{"compound": "PbZrO3", "space_group": "R3c", "method": "PBEsol, harmonic", "softest optical mode frequency at q = 0 in GGA-PBEsol (negative if unstable) [cm⁻¹]": 57, "PBEsol wavenumber of the highest mode at q = 0 with no LO-TO correction [cm⁻¹]": 771, "lowest cell-doubling zone-boundary phonon frequency from PBEsol (imaginary frequencies given as negative) [cm⁻¹]": 41, "most negative imaginary-mode wavenumber calculated with the PBEsol functional (0 if none) [cm⁻¹]": 0, "upper edge of the PBEsol phonon spectrum [cm⁻¹]": 771, "mean vibrational frequency calculated with the PBEsol functional [cm⁻¹]": 269}
{"compound": "BGaP2", "space_group": "R3m", "system": "(11-20) facet, 3.5 Å thick", "method": "optB88-vdW", "surface ionization potential (IP) [eV]": 5.62}
{"compound": "LuOI", "space_group": "R-3m", "method": "HSE06 hybrid DFT", "net magnetization [μB/atom]": 0.00}
{"compound": "antifluorite Rb2Se", "method": "r2SCAN meta-GGA", "remark": "doubtful", "harmonic mean of the directional hole effective masses [m₀]": 2.673}
{"compound": "alpha-GeTe", "system": "+2% (0001) biaxial strain", "method": "rSCAN", "ΔE vs. the undeformed cell [meV per atom]": 6.194, "average in-plane stress (σxx + σyy)/2 (tensile > 0) [GPa]": 1.744}
{"compound": "CuIrMo2", "space_group": "Pmm2", "method": "DFT (PBEsol)", "lowest zone-center optical phonon frequency (negative if imaginary) [cm⁻¹]": 113.1}
{"compound": "Fe3O6V", "space_group": "C2/c", "method": "r2SCAN+U", "ρ [g/cm^3]": 4.77, "energy above the convex hull of competing phases [meV per atom]": 42}
{"compound": "fluorite-type Ga2Pt", "space_group": "Fm-3m", "system": "in the AuGa2 lattice", "method": "r2SCAN meta-GGA", "electronic density of states near the Fermi level (within about 0.2 eV) [states/eV per atom]": 0.408, "average Fermi velocity [10⁵ m/s]": 10.07, "ħω_p (directional average) [eV]": 7.891, "orientationally averaged ρλ figure of merit [10⁻¹⁶ Ω m²]": 8.681}